Calculated properties

* LiAg2F4 in Fddd: r²SCAN average volume per atom 13 A^3/atom
* TiNbRu2Co2 in Imm2: MACE-MPA-0 (machine-learned potential) average volume per atom 14 A^3/atom
* Cs3Br2Cl in Cmcm: LDA average volume per atom 40 A^3/atom
* Ni12Pd2Si7 in P-6: r²SCAN average volume per atom 11 A^3/atom